Simulation summary

PbSe3 (space group P21/m, no. 11), conduction electrons / HSE06 with spin–orbit coupling / thermopower at 300 K for a doping level of 1e+18 cm⁻³ -405 μV/K / thermopower at 300 K for a doping level of 1e+19 cm⁻³ -216 μV/K / thermopower at 300 K for a doping level of 1e+20 cm⁻³ -79 μV/K / thermopower at 300 K for a doping level of 1e+21 cm⁻³ -42 μV/K
SrLaLiSSe2 (space group Cmcm, no. 63) / HSE06 hybrid DFT / lowest ω_opt(Γ) (< 0 if imaginary) 50.60 cm^-1